First-principles data

Q: What does r²SCAN+rVV10 with HSE06 band edges give for P21/m V2O5(001) on R-3m Ge4As2Te7(0001)?
A: The VBM of V$_2$O$_5$ relative to Ge$_4$As$_2$Te$_7$ is -2.65 eV.

Task: estimate the hybrid DFT (HSE06) result for orthorhombic Bi$_2$O$_2$(SO$_3$) (Aem2, No. 39).
Answer: computed min. direct gap 4.04 eV

Task: estimate the r²SCAN+rVV10 shifted to the HSE06 gap result for orthorhombic Sr$_3$GeS$_4$ (Pmn2$_1$, No. 31).
Answer: refractive index n along [100] at λ = 589 nm 2.51, refractive index n$_b$ at 589 nm 2.47 and index of refraction for c-polarized light (589 nm) 2.46

Task: estimate the DFT (r2SCAN) result for rhombohedral AgCu (R$\bar{3}$m, No. 166) (+0.75% uniaxial strain along [0001]).
Answer: electronic density of states near the Fermi level (within about 0.2 eV) 0.272 states/eV per atom, avg. Fermi velocity v$_F$ 12.86 10⁵ m/s, strain energy 0.287 meV per atom and applied uniaxial stress (σ > 0 for tension) 1.298 GPa

Q: What does vdW-DF2 give for a neutral Fe vacancy (next to 8 Fe, 2 Ni and 2 Pt) in Fe9PtPdNi (Pm) (24-atom cell)?
A: The electronic density of states near the Fermi level (within about 0.4 eV) is 1.307 states/eV per atom, the spin polarization near the Fermi level is -16.51 %, the total spin magnetic moment of the cell is 44.85 μB and the highest spin magnetic moment among all atomic sites is 2.675 μB.

Task: estimate the DFT (r2SCAN) result for tetragonal CaAl$_6$ (P4/nbm, No. 125).
Answer: number of electrons in occupied 3p states per Al atom 2.2 and normalized first moment of the occupied Al 3p projected density of states about E$_F$ -3.28 eV

Task: estimate the DFT (r2SCAN) result for Ni4ZnIn (C2/m).
Answer: mean Ni Bader volume 12.0 Å^3, mean Zn Bader volume 11.3 Å^3 and mean In Bader volume 14.7 Å^3

Q: What does DFT (r2SCAN) give for hexagonal Ta$_4$AuSiC$_2$ (P$\bar{6}$m2, No. 187)?
A: The unscreened Drude plasma frequency ħω_p is 3.68 eV, the unscreened plasma energy (minimum over polarisation directions) is 2.87 eV, the first (lowest) plasmon energy is 20.13 eV, the quasi-static Q$_{LSPR}$ (−ε$_1$/ε$_2$) at 633 nm is 0.02, the opaque-surface solar absorptance α$_{sol}$ is 43 % and the visible light transmittance of a 10 nm film is 23 %.